Calculated properties

1. InLuO3 in P21/m, #11: DFT (r2SCAN) mean distance between the indium site and the 5 closest atoms 2.125 Å